Calculated properties

HSE06, intrinsic part, bands filled at 300 K predicts that rhombohedral PtBi4Te3 [#160] has a spin Hall conductivity in HSE06 of 232 ħ/e S/cm and a spin Hall conductivity in HSE06 with the spin along its own flow of 25 ħ/e S/cm.